DFT results

formula; space group; theory; result
Mg3STe2; Imm2; DFT-HSE06; volume of the unit cell (12 atoms) 353.9 Å³
CoCuAl2; P4/mmm; LAK; "cell volume 50.56 Å³; number of atoms in the cell 4"
PdCl2; P21/c; r²SCAN+rVV10; "unit-cell volume 264.5 Å³; number of formula units Z 4; volume per atom 22.04 Å³"
silicon carbide (SiC); R-3m; DFT-PBEsol; "volume of the conventional unit cell (hexagonal axes) 131.1 Å³; number of atoms in the cell 12"
BaCa2; C2/m; DFT-r2SCAN; conventional cell volume (12 atoms) 605.2 Å³
magnesium hexafluorozirconate (MgZrF6); Fm-3m; DFT-PBEsol; "unit cell volume 509.3 Å³; number of formula units Z 4"
TaMo5; P2/m; PW91; "unit cell volume (6 atoms) 97.30 Å³; volume per atom 16.22 Å³"
Co2PtPd; Cmmm; DFT-PBE; conventional cell volume (8 atoms) 107.1 Å³
vanadium(III) oxyfluoride (VOF); P-6m2; DFT-PBE; cell volume (Z = 1) 36.57 Å³
YScGaN3; Pmmm; DFT-PBE; unit cell volume (Z = 2) 146.5 Å³
NaCl-type barium selenide; -; r²SCANh; conventional cell volume (Z = 4) 293.4 Å³
InPuOS2; P4/nmm; DFT-r2SCAN; "volume of the unit cell 194.0 Å³; number of formula units Z 2; volume per atom 19.40 Å³"
Ca3O2Se; I4/mmm; DFT-PBEsol; conventional cell volume (Z = 2) 218.5 Å³
Hg3BeS4; Pmn21; DFT-r2SCAN; "unit cell volume 358.6 Å³; number of formula units Z 2; volume per atom 22.41 Å³"
SrZnCl4; I41/a; MS0; "volume of the unit cell 618.0 Å³; number of formula units Z 4; volume per atom 25.75 Å³"
K2MgCl4; I4/mmm; optB86b-vdW; unit cell volume (Z = 2) 375.1 Å³
V2Pd8Pt; C2/m; DFT-r2SCAN; volume of the unit cell (Z = 2) 323.0 Å³
SrIn(BF4)F2; P1; r²SCAN+rVV10; "volume of the conventional unit cell 150.8 Å³; number of atoms in the cell 9; volume per atom 16.75 Å³"
NaCuNi3O8; R-3m; DFT-HSE06; "conventional cell volume (hexagonal axes) 464.5 Å³; number of formula units Z 3; volume per atom 11.91 Å³"
La2FeS4; P-1; r²SCAN+rVV10; unit cell volume (70 atoms) 1665 Å³
low cristobalite (silica); -; PBE+D3(BJ)-ATM; "cell volume (Z = 4) 167.8 Å³; volume per atom 13.99 Å³"
Ac2Ti3O9; Cmmm; DFT-r2SCAN; cell volume V (Z = 4) 724.6 Å³
LaSn3Si3; R-3; DFT-r2SCAN; "unit cell volume (hexagonal axes) 5126 Å³; number of formula units Z 30"
Y2CoPtC; P4/mmm; DFT-r2SCAN; unit-cell volume (Z = 1) 87.51 Å³
Ta5W; P4/mmm; r²SCAN+SOC; volume of the unit cell (6 atoms) 105.8 Å³
Cu2CdPbS2Se2; Fmm2; DFT-PBEsol; "unit cell volume (Z = 4) 739.0 Å³; volume per atom 23.09 Å³"
LiHo(CN2)2; C2/m; DFT-r2SCAN; "conventional cell volume 438.1 Å³; number of atoms in the cell 32; volume per atom 13.69 Å³"
HfTiO4; P2/c; DFT-PBE; unit cell volume (12 atoms) 156.0 Å³
Cs4ZnAs2; R-3m; DFT-HSE06; "unit cell volume (hexagonal axes) 979.8 Å³; number of atoms in the cell 21"
NiIrGe3; Pnma; DFT-r2SCAN; unit cell volume (20 atoms) 315.4 Å³
MgLuScIn; F-43m; DFT-HSE06; unit cell volume (16 atoms) 378.7 Å³
Fr2SnCl4; I4/mmm; DFT-HSE06; "unit cell volume 559.5 Å³; number of formula units Z 2"